Computed values

CdMgK<sub>2</sub>As<sub>2</sub> in P-4m2, No. 115 | r2SCAN+rVV10 shifted to the HSE06 gap | ordinary-ray index of refraction at a wavelength of 589 nm 3.12 | RI at 589 nm (along c) 3.09
Tl4HgBr6 in P4/mnc | r2SCAN+rVV10 shifted to the HSE06 gap | ordinary-ray index of refraction at a wavelength of 589 nm 2.38 | RI at 589 nm (along c) 2.47
C<sub>24</sub>H<sub>24</sub>N<sub>2</sub>O<sub>8</sub> in P-1, No. 2 | r2SCAN+rVV10 shifted to the HSE06 gap | refractive index for 589 nm light polarised at an angle of 23° to the b-axis 1.55 | n(589 nm) at 30° from the a axis 1.86 | principal index of refraction at λ = 589 nm with vibration direction 27° from c 2.17
ScDy<sub>2</sub>Cs<sub>3</sub>Te<sub>6</sub> in C2/m, No. 12 | r2SCAN+rVV10 shifted to the HSE06 gap | refractive index at 589 nm normal to the ab plane 2.65 | n<sub>b</sub>(589 nm) 2.92 | real part of the refractive index for E ∥ a at 589 nm 2.92
Cs3Y3ZrS8 in R-3m | r2SCAN+rVV10 shifted to the HSE06 gap | ordinary-ray index of refraction at a wavelength of 589 nm 2.37 | RI at 589 nm (along c) 2.24
Re<sub>3</sub>Ba<sub>5</sub>O<sub>15</sub>F in P6<sub>3</sub>cm, No. 185 | r2SCAN shifted to the HSE06 gap | ordinary-ray index of refraction at a wavelength of 589 nm 2.06 | RI at 589 nm (along c) 1.97
NiCuF<sub>4</sub> in Cmmm, No. 65 | r2SCAN+U shifted to the HSE06 gap | real part of the refractive index for E ∥ a at 589 nm 1.59 | n<sub>b</sub>(589 nm) 1.56 | RI at 589 nm (along c) 1.57
RuNi<sub>2</sub>CaO<sub>6</sub> in R3, No. 146 | r2SCAN+U shifted to the HSE06 gap | ordinary-ray index of refraction at a wavelength of 589 nm 2.17 | RI at 589 nm (along c) 1.69
2H-cuprous ferrite in P6<sub>3</sub>/mmc, No. 194 | r2SCAN+U shifted to the HSE06 gap | ordinary-ray index of refraction at a wavelength of 589 nm 3.66 | RI at 589 nm (along c) 3.49
Ba3Cu2F12 in Pnnm | r2SCAN shifted to the HSE06 gap | real part of the refractive index for E ∥ a at 589 nm 1.72 | n<sub>b</sub>(589 nm) 1.72 | RI at 589 nm (along c) 1.76
TiCsBr<sub>4</sub> in C2/c, No. 15 | r2SCAN+U+rVV10 shifted to the HSE06 gap | n<sub>b</sub>(589 nm) 1.80 | RI at 589 nm (along c) 1.87 | n(589 nm) for E ⊥ bc 1.99
CaZn$_2$TcN$_4$ in #31 | r2SCAN shifted to the HSE06 gap | real part of the refractive index for E ∥ a at 589 nm 1.84 | n<sub>b</sub>(589 nm) 2.68 | RI at 589 nm (along c) 2.09
copper metasilicate in Pmma, No. 51 | r2SCAN+rVV10 shifted to the HSE06 gap | real part of the refractive index for E ∥ a at 589 nm 1.70 | n<sub>b</sub>(589 nm) 1.81 | RI at 589 nm (along c) 1.71
HfCl2 in P21/m | r2SCAN+rVV10 shifted to the HSE06 gap | n<sub>b</sub>(589 nm) 2.20 | refractive index at 589 nm normal to the ab plane 2.18 | real part of the refractive index for E ∥ a at 589 nm 2.89
MnNi<sub>3</sub>Mg<sub>3</sub>O<sub>8</sub> in R-3m, No. 166 | r2SCAN+U shifted to the HSE06 gap | ordinary-ray index of refraction at a wavelength of 589 nm 2.07 | RI at 589 nm (along c) 2.10
VInSbO<sub>6</sub> in C2/c, No. 15 | r2SCAN+U shifted to the HSE06 gap | principal index of refraction at λ = 589 nm with vibration direction 15° from c 2.06 | n(589 nm) at 16° from the a axis 2.27 | n<sub>b</sub>(589 nm) 2.30